At the r2SCAN level, Ba2ZnSn (No. 11) shows a N(EF) with SOC of 0.16 per eV per atom. At the BEEF-vdW level, Li2H6PtO6 (P-3) (-2.25% biaxial strain in the (0001) plane) shows a minimum optical phonon frequency ω_min at the Γ point (imaginary modes negative) of 109.2 cm^-1.